| compound | space group | case | functional | remark | result |
|---|---|---|---|---|---|
| AgCu4Sr | R3m, No. 160 | - | PBEsol | - | density of states within about 0.4 eV of the Fermi level 0.416 states/eV per atom; shear modulus (Hill average) 23.61 GPa; Young's modulus (Hill average) 64.19 GPa; highest zone-centre vibration of the computed cell 259.0 cm⁻¹; Poisson's ratio (Hill average) 0.360; longitudinal speed of sound in a polycrystal 3.772 km/s |
| FeBe3 | P4/mmm | +0.8% uniaxial strain along [110] | HSE06 | not the ground state; doubtful: it relaxed to a cell whose proportions differ from the given one's by over 8% | density of states within about 0.4 eV of the Fermi level 0.230 states/eV per atom; highest zone-centre vibration of the computed cell 587.2 cm⁻¹; largest spin moment on one atom 2.402 μB; energy relative to the unstrained cell 0.395 meV/atom; uniaxial stress, positive in tension 1.432 GPa |
| NiSe2 | P-3m1 | - | TASK | - | density of states within about 0.4 eV of the Fermi level 0.457 states/eV per atom |
| Al2Co5Ir | Amm2, No. 38 | neutral Co antisite on the Al site (Co_{Al}) (site 1 of 2), 32 atoms per supercell | PBEsol | - | density of states within about 0.4 eV of the Fermi level 1.240 states/eV per atom; spin polarisation near the Fermi level -52.54 %; net spin moment of the cell 30.48 μB; largest spin moment on one atom 1.577 μB |
| Zr4YO9 | P1, No. 1 | external pressure of 5 GPa | HSE06 | - | density of states within about 0.4 eV of the Fermi level 0.177 states/eV per atom |
| ZrRh | Cmmm | - | LDA | - | density of states within about 0.4 eV of the Fermi level 0.887 states/eV per atom |
| TiHfBr3Cl3 | P31m, No. 157 | 3/3 SL | rev-vdW-DF2 | doubtful: differences from other cells or methods may come from unequal k-meshes, smearings or other settings | density of states within about 0.4 eV of the Fermi level 0.557 states/eV per atom; spin polarisation near the Fermi level 37.41 %; largest spin moment on one atom 0.351 μB |
| In4NSb2As | Pm | - | GAM | - | density of states within about 0.4 eV of the Fermi level 0.148 states/eV per atom; energy of mixing from In4NSb3 and In4NAs3 in the Pmm2 structure 3.107 meV/atom |